Calculated properties

cubic FeLiNbPb (#216) | SevenNet-0+D3(BJ) (machine-learned potential) | volume of the conventional unit cell (16 atoms) 233.2 Å³
cubic BiLiMg (#216) | DFT (PBE) | volume of the conventional unit cell 281.9 Å³ | number of atoms in the cell 12
tetragonal Al₂Ba (#129) | DFT (PBE) | volume of the conventional unit cell 176.1 Å³ | number of formula units Z 2 | volume per atom 29.35 Å³
monoclinic N₂NbZr (#12) | SevenNet-0 (machine-learned potential) | volume of the conventional unit cell 94.24 Å³ | number of atoms in the cell 8 | volume per atom 11.78 Å³
tetragonal Fe₄Ga₅Rh (#123) | DFT (PBEsol) | volume of the conventional unit cell (10 atoms) 119.7 Å³
double perovskite La₂NiO₆Ti | r2SCAN meta-GGA | volume of the conventional unit cell 242.0 Å³ | number of formula units Z 2 | volume per atom 12.10 Å³
tetragonal Au₇Cd₆Ta₃ (#123) | DFT-LDA | volume of the conventional unit cell 280.6 Å³ | number of atoms in the cell 16
monoclinic Co₂FeSe₄ (#12) | r2SCAN+rVV10 | volume of the conventional unit cell (Z = 2) 237.3 Å³
orthorhombic PtSeTe (#31) | r2SCAN meta-GGA | volume of the conventional unit cell (6 atoms) 140.6 Å³ | volume per atom 23.43 Å³
hexagonal Co₃N (#187) | DFT (PBEsol) | volume of the conventional unit cell (4 atoms) 36.66 Å³
cubic CdSe (#216) | SevenNet-0 (machine-learned potential) | volume of the conventional unit cell 239.7 Å³ | number of formula units Z 4 | volume per atom 29.96 Å³
alpha-Bi | DFT (PBE) | volume of the conventional unit cell (hexagonal axes) 221.2 Å³ | number of atoms in the cell 6